Computed values

1. Eu2Sc2Ge2O (I4/mmm, #139): r2SCAN ΔE_hull 0.0 meV atom⁻¹, cohesive energy 4.92 eV/atom, Fermi-level density of states 0.17 per eV per atom, band-structure Sommerfeld coefficient γ_band 2.87 mJ/(mol K²), density 6.13 g/cm³
2. CaAu5Ga (I-4m2, #119): r2SCAN ΔE_hull 14 meV atom⁻¹, cohesive energy 3.58 eV/atom, Fermi-level density of states 0.33 per eV per atom, band-structure Sommerfeld coefficient γ_band 5.46 mJ/(mol K²), density 13.6 g/cm³, ΔEf with SOC -0.441 eV/atom
3. TaRu3 (Pm-3m): r2SCAN vibrational entropy at 50 K 12.0 J/(mol K), vibrational entropy at 100 K 46.4 J/(mol K), vibrational entropy at 200 K 102.4 J/(mol K), vibrational entropy at 298 K 139.6 J/(mol K), vibrational entropy at 600 K 207.6 J/(mol K), vibrational entropy at 1000 K 258.4 J/(mol K)
4. TiTa3B4 (Pmm2): PBEsol+DMFT Sommerfeld constant 4.272 mJ/(mol K²)
5. Ba7PtAu4 (Cm, #8): r2SCAN ΔE_hull 21 meV atom⁻¹, cohesive energy 3.50 eV/atom, Fermi-level density of states 0.64 per eV per atom, band-structure Sommerfeld coefficient γ_band 18.0 mJ/(mol K²), density 6.80 g/cm³, ΔEf with SOC -0.679 eV/atom
6. TiVB4 (P6/mmm): PBEsol+DMFT Sommerfeld constant 5.298 mJ/(mol K²)
7. BaSb2S4 (P2_1/c, #14): r2SCAN+rVV10 constant-volume heat capacity at 50 K 63.0 J/(mol K), constant-volume heat capacity at 100 K 113.4 J/(mol K), constant-volume heat capacity at 200 K 151.9 J/(mol K), constant-volume heat capacity at 298 K 163.8 J/(mol K), constant-volume heat capacity at 600 K 171.5 J/(mol K), constant-volume heat capacity at 1000 K 173.6 J/(mol K)
8. Tb2Pd2In (P4/mbm, #127): r2SCAN ΔE_hull 0.0 meV atom⁻¹, Fermi-level density of states 0.50 per eV per atom, band-structure Sommerfeld coefficient γ_band 5.95 mJ/(mol K²), density 9.76 g/cm³
9. Hf3MoC4 (I4/mmm, #139): PBEsol+DMFT Sommerfeld constant 6.832 mJ/(mol K²)
10. MoRu4Cu (I422, #97): PBEsol+DMFT Sommerfeld constant 24.570 mJ/(mol K²)
11. TiFeNi2 (I4/mmm): PBEsol+DMFT Sommerfeld constant 55.40 mJ/(mol K²)
12. hexagonal OsB: r2SCAN lowest optical phonon frequency at Γ (imaginary shown as negative) 568.3 cm^-1, isotropically averaged linear thermal expansion coefficient (TEC) at 300 K 4.370 ×10⁻⁶ K⁻¹, CTE perpendicular to c at 300 K 4.550 ×10⁻⁶ K⁻¹, linear thermal expansion coefficient parallel to the c axis at 300 K 4.012 ×10⁻⁶ K⁻¹, mode-averaged Grüneisen parameter at T = 300 K 1.674, Cp (300 K) 37.10 J/(mol K)
13. Sr2Zn2Si3 (Cmcm, #63): r2SCAN ΔE_hull 98 meV atom⁻¹, cohesive energy 3.30 eV/atom, Fermi-level density of states 0.23 per eV per atom, band-structure Sommerfeld coefficient γ_band 3.78 mJ/(mol K²), density 4.38 g/cm³
14. ScZrRu (C2/m, #12): r2SCAN ΔE_hull 92 meV atom⁻¹, cohesive energy 5.75 eV/atom, Fermi-level density of states 1.04 per eV per atom, band-structure Sommerfeld coefficient γ_band 7.35 mJ/(mol K²), density 6.52 g/cm³
15. Nb4BBi2 (I4/m): r2SCAN ΔE_hull 10 meV atom⁻¹, cohesive energy 5.50 eV/atom, Fermi-level density of states 0.31 per eV per atom, band-structure Sommerfeld coefficient γ_band 5.11 mJ/(mol K²), density 9.92 g/cm³, ΔEf with SOC -0.263 eV/atom
16. LaAlTeO6 (P-6c2, #188): r2SCAN, quasi-harmonic to first order, at constant pressure, with the electrons' part, if any heat capacity at constant pressure at 300 K (r2SCAN) 162.0 J/(mol K)